Calculated properties

Within r²SCAN+rVV10, a (1 1 4)-oriented SnBeAg2Se4 surface [I-4, #82] is found to have a surface energy γ of 0.59 J/m2.
K2AgGaF6 [Fm-3m] was studied in r²SCAN, where its enthalpy of formation equals -2.67 eV atom⁻¹.
Within HSE, Mo5W2Al [I4/mmm, #139] is found to have a cell volume per atom of 15.4 Å³ per atom.
RhTaTe4 [Pmn21, #31] was studied in r²SCAN+D4, where its enthalpy of formation equals -0.47 eV atom⁻¹.